Calculated properties

* YNi₃P₂ [#12]: DFT-r2SCAN C46 2.1 GPa
* IrPtZn₆ [#25]: DFT-r2SCAN C11 260 GPa, C12 99.7 GPa, C13 108 GPa, C22 247 GPa, C23 102 GPa, C33 193 GPa
* Y₃AuIn₂ [#123]: DFT-r2SCAN C11 102 GPa, C12 45.0 GPa, C13 60.8 GPa, C33 92.2 GPa, C44 43.6 GPa, C66 42.4 GPa
* La₂Sc₂In₂O [#139]: DFT-r2SCAN C11 118 GPa, C12 55.1 GPa, C13 29.3 GPa, C33 101 GPa, C44 30.7 GPa, C66 79.6 GPa